First-principles data

YV₂Al₂₀(110) in No. 227, outermost layer a half-occupied layer of VAl, subsurface 2 Al
functional: r²SCAN
out-of-plane displacement of outer vanadium atoms (positive away from the slab centre): -0.14 Å
out-of-plane displacement of outer aluminum atoms (positive away from the slab centre): -0.31 Å

GdTa3O9 in C2/m, (100) surface, ending in 2 Ta over O
functional: r²SCAN
out-of-plane displacement of outer tantalum atoms (positive away from the slab centre): -0.20 Å

Ni₇PdSi₈(001) in No. 2, outermost layer Ni₃PdSi₄, subsurface Ni₄Si₄
functional: r²SCAN
out-of-plane displacement of outer nickel atoms (positive away from the slab centre): -0.25 Å
out-of-plane displacement of outer palladium atoms (positive away from the slab centre): 0.02 Å

alpha-MoO3 in Pnma, (100) surface, ending in O over Mo
functional: r²SCAN+rVV10
out-of-plane displacement of outer oxygen atoms (positive away from the slab centre): 0.01 Å

Ba₇SnBi₂O₂(101) in No. 139, outermost layer a half-occupied layer of Ba, subsurface BaO
functional: r²SCAN+rVV10
out-of-plane displacement of outer barium atoms (positive away from the slab centre): -0.24 Å

AgZnAl2 in R-3m, (10-11) surface, ending in half a plane of Zn over Al
functional: r²SCAN
out-of-plane displacement of outer zinc atoms (positive away from the slab centre): -0.43 Å

Cs3Nb2Cl9 in P63/mmc, (0001) surface, ending in Cs over 3 Cl
functional: r²SCAN+rVV10
out-of-plane displacement of outer cesium atoms (positive away from the slab centre): -0.09 Å

Ca₂PdPtZn(010) in No. 44, outermost layer Ca, subsurface PdPtZn
functional: r²SCAN
out-of-plane displacement of outer calcium atoms (positive away from the slab centre): -0.14 Å

Ca3Ga4Ge2 in C2/m, (100) surface, ending in half a plane of Ca over Ga
functional: r²SCAN
out-of-plane displacement of outer calcium atoms (positive away from the slab centre): -0.39 Å

CrTeSe₄(100) in No. 10, outermost layer Se, subsurface Se and CrTe
functional: r²SCAN+rVV10
out-of-plane displacement of outer selenium atoms (positive away from the slab centre): 0.01 Å

MgInBr₃(001) in No. 62, outermost layer Br, subsurface In
functional: r²SCAN+rVV10
out-of-plane displacement of outer bromine atoms (positive away from the slab centre): 0.01 Å

NdCuSi(101̄2) in No. 194, outermost layer CuSi, subsurface 2 Nd
functional: r²SCAN
out-of-plane displacement of outer copper atoms (positive away from the slab centre): -0.21 Å
out-of-plane displacement of outer silicon atoms (positive away from the slab centre): -0.22 Å

HoZrSb(001) in No. 139, outermost layer Ho, subsurface Sb
functional: r²SCAN+rVV10
out-of-plane displacement of outer holmium atoms (positive away from the slab centre): -0.20 Å

BaLa₂FeS₅(102) in No. 140, outermost layer La, subsurface S
functional: r²SCAN
out-of-plane displacement of outer lanthanum atoms (positive away from the slab centre): -0.29 Å

AgAl₅S₈(110) in No. 216, outermost layer S (out of AlS₂), subsurface AlS (out of AlS₂) and AgAl₃S₄
functional: r²SCAN
out-of-plane displacement of outer sulfur atoms (positive away from the slab centre): -0.16 Å

B33 HfNi(010) in No. 63, outermost layer Hf, subsurface Ni
functional: r²SCAN
out-of-plane displacement of outer hafnium atoms (positive away from the slab centre): -0.08 Å